Calculations on Co₅Cu (P6̄m2) with HISS (remark: another spin order may be lower) yield a magnetic moment of 9.09 μB per formula unit.

With r²SCAN, we obtain for VMo₃O₁₁F (Pc) a magnetic moment of 0.00 μB per formula unit.

With r²SCAN, we obtain for Y₃CBi (Cmmm) a magnetic moment of 0.00 μB per formula unit.

With r2SCAN+rVV10, we obtain for CuCrVSe₄ (Imma) a magnetic moment of 4.21 μB per formula unit.

With rev-vdW-DF2, we obtain for Ge₂Te₃ (R3̄m) a magnetic moment of 0.00 μB per formula unit.

Calculations on Y₂TaTe₅ (P1̄) with r2SCAN+rVV10 yield a magnetic moment of 0.00 μB per formula unit.

Calculations on NiAlCrO₄ (Imma) with r2SCAN+U yield a magnetic moment of 1.00 μB per formula unit.

Calculations on ScTi₂Co₉ (R3̄m) with r²SCAN yield a magnetic moment of 11.20 μB per formula unit.